DFT results

We ran DFT-r2SCAN on CoPtNi6Si8 in Pm (-2% biaxial strain in the (001) plane) and found that its longest Ni–neighbour distance in the first coordination sphere is 2.783 Å and its out-of-plane strain ε_⊥ for the (001) orientation is 2.242 %.
We ran DFT-r2SCAN on Ti5Ge3 on 3C-SiC(110) and found that its specific interface energy γ_i is 1.67 J m-2.
We ran DFT-r2SCAN on barium oxide in F-43m, no. 216 and found that its magnetic moment is 0.00 μB/atom.
We ran PET-OMAD-S (machine-learned potential) on Cd2Hg2ZnSe5 in I-4m2 (+2% uniaxial strain along [001]) and found that its V/N is 27.2 Å³/atom.
When a neutral Sn vacancy in SnSeS in P63mc (Sn-rich) is calculated with r2SCAN+rVV10 (remark: ends as Se on Sn's site beside a vacancy of Se), the ΔM_net is 0.0 μB.
When ScPt2In7 in I4/mmm is calculated with DFT-r2SCAN, the reflectance dip wavelength is 650 nm and the reflectivity at the dip wavelength is 59 %.
When a Lu dopant on a Nb site in C15 Co2Nb in Fd-3m, no. 227 (1 in 8) is calculated with DFT-HSE06, the spin polarization around the Fermi energy is 3.44 % and the highest spin moment of any atom is 1.918 μB.
We ran r2SCAN+rVV10 on InCuSiTe4 in I-4, no. 82 and found that its B/G is 1.90, its speed of sound (longitudinal) is 3.26 km/s, its transverse wave speed c_T is 1.81 km/s, its average sound velocity is 2.02 km/s, its T_Debye is 191 K and its minimum lattice thermal conductivity is 0.39 W/(m K).